Calculations on CaY2SnO (P4/mmm) with r²SCAN yield a unit-cell volume of 108.5 Å³ and a number of formula units Z of 1.
Calculations on Li2CdSnSe4 (I-42m) with MS-B86bl yield a volume of the conventional unit cell (Z = 2) of 433.2 Å³.
With r²SCAN, we obtain for GaRhO3 (R3m) a cell volume V (hexagonal axes, Z = 3) of 156.6 Å³ and a volume per atom of 10.44 Å³.
Calculations on PdNi12Ag3 (P4/mmm) with EAM (force field) yield a volume of the unit cell of 202.2 Å³ and a number of atoms in the cell of 16.
Calculations on bronze-phase TiO2 with PET-MAD-S 1.6 (machine-learned potential) yield a cell volume V (24 atoms) of 285.0 Å³ and a volume per atom of 11.88 Å³.
With HSE, we obtain for V2O5 (Ama2) a unit-cell volume of 505.7 Å³ and a number of formula units Z of 4.
With r²SCAN+D4, we obtain for CBrN (R3m) a conventional cell volume (hexagonal axes) of 195.2 Å³, a number of formula units Z of 3 and a volume per atom of 21.68 Å³.
With PET-OMat-S (machine-learned potential), we obtain for Ti3GaN (P4/mbm) a unit cell volume (Z = 2) of 138.6 Å³ and a volume per atom of 13.86 Å³.
Calculations on PbReO4Cl (P3m1) with r²SCAN yield a unit cell volume (Z = 1) of 125.9 Å³ and a volume per atom of 17.98 Å³.
With r²SCAN, we obtain for SrAgAu4 (P-6m2) a unit cell volume of 127.9 Å³ and a number of atoms in the cell of 6.
Calculations on Ba2ZrTiO6 (P4mm) with GGA-PBEsol yield a unit cell volume (10 atoms) of 138.1 Å³.
With r²SCAN, we obtain for ReNi (P4/mmm) a conventional cell volume of 25.14 Å³ and a number of atoms in the cell of 2.
With SevenNet-l3i5 (machine-learned potential), we obtain for Cu4InGa3O8 (P-3m1) a conventional cell volume (16 atoms) of 192.8 Å³ and a volume per atom of 12.05 Å³.
Calculations on WMo2N3 (P-3m1) with GGA-PBEsol yield a conventional cell volume (Z = 2) of 118.3 Å³.
With GGA-PBEsol, we obtain for In2BrI (C2/m) a cell volume of 521.8 Å³, a number of formula units Z of 4 and a volume per atom of 32.61 Å³.
Calculations on SrSn2 (C2/m) with OFR2 yield a volume of the unit cell of 192.3 Å³, a number of atoms in the cell of 6 and a volume per atom of 32.05 Å³.
Calculations on TaNb (Cmme) with GGA-PBEsol yield a unit cell volume of 140.6 Å³ and a number of formula units Z of 4.
Calculations on SrCuF4 (Cmc21) with r²SCAN+U yield a unit-cell volume of 326.4 Å³ and a number of formula units Z of 4.
Calculations on FePS (Pmn21) with r²SCAN yield a unit-cell volume of 80.58 Å³ and a number of atoms in the cell of 6.
With r²SCAN+rVV10, we obtain for Ba8Bi5F (I-4) a unit cell volume of 1151 Å³ and a number of formula units Z of 2.
With r²SCAN, we obtain for Ni5Zn3Ga2 (C2/m) a unit-cell volume (20 atoms) of 234.0 Å³.
Calculations on K4In4As3P (P1) with GGA-PBEsol yield a unit-cell volume of 358.8 Å³ and a number of atoms in the cell of 12.
Calculations on Cd2PCl (R-3m) with GGA-PBE yield a unit cell volume (hexagonal axes) of 277.6 Å³, a number of formula units Z of 3 and a volume per atom of 23.14 Å³.
With HSEsol, we obtain for LiLaAg15Ga8Al7Se32 (P1) a unit cell volume of 1548 Å³, a number of formula units Z of 1 and a volume per atom of 24.19 Å³.
Calculations on Hg3CdS2Te2 (Cm) with PET-OMat-S (machine-learned potential) yield a unit cell volume of 506.3 Å³ and a number of formula units Z of 2.
With r²SCAN, we obtain for In2AsSb (I-42d) a unit cell volume of 507.3 Å³ and a number of atoms in the cell of 16.
With r²SCAN, we obtain for Tb2Ni12Ge7 (P-6) a unit cell volume (Z = 1) of 283.5 Å³.
Calculations on Pt (Fm-3m) with GGA-PBE yield a volume of the conventional unit cell of 62.51 Å³ and a number of atoms in the cell of 4.
Calculations on Mg2IrH7 (Fm-3m) with r²SCAN yield a unit cell volume (Z = 4) of 294.0 Å³ and a volume per atom of 7.350 Å³.
With HSE, we obtain for La3SnN (Pm-3m) a unit-cell volume (Z = 1) of 132.9 Å³.
With HSE, we obtain for Cu3Ga3Si5P8S4 (I-4) a unit-cell volume of 869.4 Å³ and a number of formula units Z of 2.
Calculations on Cd4SnSe3Te2 (R3m) with r²SCAN yield a cell volume (hexagonal axes) of 774.0 Å³, a number of formula units Z of 3 and a volume per atom of 25.80 Å³.